CuNiVO4 in P4122 by r2SCAN+U -> unit cell volume 286.7 Å³, number of formula units Z 4, volume per atom 10.24 Å³
Au2Ge2Te5 in P-3m1 by PET-OMat-S (machine-learned potential) -> unit cell volume 234.8 Å³, number of formula units Z 1
Er2Mo2C3 in C2/m by r2SCAN meta-GGA -> unit cell volume (Z = 2) 202.2 Å³
Nb6InSn in Pm-3 by PET-OMat-S (machine-learned potential) -> unit cell volume 151.7 Å³, number of formula units Z 1
TiRu2MoN4 in P3m1 by DFT (PBEsol) -> unit cell volume 78.45 Å³, number of formula units Z 1
TiO2 in Pnma by Buckingham (force field) (remark: doubtful: it relaxed to a cell whose proportions differ from the given one's by over 8%) -> unit cell volume (12 atoms) 206.5 Å³
PtAg3 in Pm-3m by MACE-MPA-0 (machine-learned potential) -> unit cell volume (Z = 1) 68.91 Å³, volume per atom 17.23 Å³
Mo4Ru in I4/m by r2SCAN+SOC -> unit cell volume 152.8 Å³, number of atoms in the cell 10